{"compound": "cubic perovskite O3RuSr", "method": "HSE06", "cell volume V [Å³]": 60.07, "number of formula units Z": 1}
{"compound": "GeSi3O8", "space_group": "P2/m", "method": "r²SCAN", "volume of the unit cell [Å³]": 97.89, "number of atoms in the cell": 12}
{"compound": "B2HfV", "space_group": "Pmn21, No. 31", "method": "PET-OMAD-S (machine-learned potential)", "cell volume [Å³]": 86.14, "number of atoms in the cell": 8}
{"compound": "LaCuAl5", "space_group": "P4/mmm", "method": "SCAN+rVV10", "unit cell volume [Å³]": 132.2, "number of formula units Z": 1, "volume per atom [Å³]": 18.89}